Calculated properties

Formula & Space group & Method & Energy of antiparallel relative to parallel spins in the random phase approximation [meV per magnetic atom] \\
\hline
CoMn2O4 & I41/amd & the RPA on the spins' coupling (on r2SCAN+U's orbitals) & -60 \\